Computed values

Calculations on a bcc Cr (100)/rhombohedral InSe (0001) stack with r2SCAN+rVV10 (remark: this method failed a lab check: work of separation) yield a work of separation of 1.36 J/m^2.

With r2SCAN+rVV10, we obtain for a trigonal InSiTe3 (0001)/rhombohedral Bi2Se3 (0001) stack a work of separation of 0.290 J/m^2, a minimum atom–atom distance between film and substrate of 3.82 angstrom and an interface dipole potential of -0.106 eV.

Calculations on the Cu3Au (111)/β-gallia-type Al2O3 (100) interface with r2SCAN+rVV10 (remark: this method failed a lab check: a work of adhesion's change between two substrates) yield a work of separation of 0.580 J/m^2, an adhesion work (no more than twice the surface energy of the metal) of 0.575 J/m^2 and a wetting angle θ of 130 °.

With r2SCAN+rVV10, we obtain for a hexagonal La (0001)/tetragonal CuAl2 (211) stack a work of separation of 2.49 J/m^2, a minimum atom–atom distance between film and substrate of 2.87 angstrom and an interfacial contact potential of -0.874 eV.

With r2SCAN+rVV10, we obtain for a tetragonal Fe2B (211)/orthorhombic BaB2Se6 (001) stack (remark: this method failed a lab check: work of separation) a work of separation of 1.43 J/m^2.

With r2SCAN+rVV10, we obtain for a face-centered cubic Au (111)/orthorhombic V3B4 (001) stack a work of separation of 3.49 J/m^2, a minimum atom–atom distance between film and substrate of 2.57 angstrom and an interfacial contact potential of 1.13 eV.

Calculations on Fm-3m CaTe(100) on Pnna GeAsSe(001) with r2SCAN+rVV10 yield a work of separation of 0.265 J/m^2, a minimum atom–atom distance between film and substrate of 3.25 angstrom and an interface dipole potential of -0.0410 eV.

With r2SCAN+rVV10, we obtain for the Na (110)/Sr-terminated SrHfO3 (101) interface (remark: this method failed a lab check: a work of adhesion's change between two substrates) a work of separation of 0.61 J/m^2, an adhesion work (no more than twice the surface energy of the metal) of 0.53 J/m^2 and a wetting angle θ of 0 °.

With r2SCAN+rVV10, we obtain for R-3m Ba2NF(10-14) on Pnma LaScO3(001) a work of separation of 0.80 J/m^2, a minimum atom–atom distance between film and substrate of 2.36 angstrom and an interface dipole potential of -1.35 eV.

With r2SCAN+rVV10, we obtain for the CuAu (101)/4H-type SiC (10−10) interface (remark: this method failed its lab check) a work of separation of 2.41 J/m^2, an adhesion work (no more than twice the surface energy of the metal) of 2.41 J/m^2 and a wetting angle θ of 44 °.

With r2SCAN+rVV10, we obtain for R-3c NdAlO3(10-14) on R-3c LaAlO3(11-20) a work of separation of 3.65 J/m^2, a minimum atom–atom distance between film and substrate of 1.89 angstrom and an interface dipole potential of 0.429 eV.

With r2SCAN+rVV10, we obtain for a tetragonal Sr4P2O (001)/eulytine-type Bi4Ge3O12 (100) stack a work of separation of 1.60 J/m^2, a minimum atom–atom distance between film and substrate of 2.24 angstrom and an interface dipole potential of -2.09 eV.